MgSc2CAs in P4/mmm, no. 123 / DFT-PBEsol (remark: without LO-TO splitting) / ω_max(Γ) 688 cm-1
ordered Mg0.75Zn0.25O in Cm, no. 8, absolute temperature 600 K / DFT-r2SCAN / lattice thermal conductivity κL in the a direction 15 W/mK / κ_lat (b axis) 19 W/mK / LTC along the c-axis 14 W/mK
Gd(SeO3)Cl in Pnma / DFT-r2SCAN / distance to the convex hull 0.0 meV/atom / cohesive energy 4.91 eV per atom / crystallographic density Dx 4.61 g cm⁻³
Mn2FeGe3 in Cmmm, no. 65 / DFT-r2SCAN (remark: metallic, and in good metals electrons carry most of the heat) / κe at 300 K (Wiedemann–Franz, PBEsol) 61 W/mK / Pugh's ratio B/G 1.54 / longitudinal speed of sound 5.79 km/s / shear sound velocity 3.41 km/s / Debye-averaged speed of sound 3.78 km/s / Debye temperature TD 458 K / minimum phonon thermal conductivity 1.2 W/mK
a-Si90O10 (density 2.385 g/cm³) / r2SCAN+rVV10 (remark: a learned potential made the glass) / specific heat capacity in the harmonic approximation at 100 K 0.297 J/g·K / specific heat capacity in the harmonic approximation at 150 K 0.460 J/g·K / specific heat capacity in the harmonic approximation at 200 K 0.582 J/g·K / specific heat capacity in the harmonic approximation at 250 K 0.667 J/g·K / specific heat capacity in the harmonic approximation at 300 K 0.727 J/g·K / specific heat capacity in the harmonic approximation at 400 K 0.800 J/g·K
Pd3PtIn4 in R-3m, no. 166 / DFT-r2SCAN (remark: metallic, and in good metals electrons carry most of the heat) / Pugh's ratio B/G 4.30 / longitudinal speed of sound 3.97 km/s / shear sound velocity 1.67 km/s / Debye-averaged speed of sound 1.89 km/s / Debye temperature TD 217 K / minimum phonon thermal conductivity 0.60 W/mK
Rb2KV2F7 in I4/mmm, no. 139 / r2SCAN+U / electron effective mass m* 0.57 m₀
ordered Mg0.5Zn2.5Ti2 in P4/mmm, no. 123 / DFT-r2SCAN / energy width ΔE of the hyperbolic window 0.00 eV / average interband ε₂ between 800 and 2500 nm 29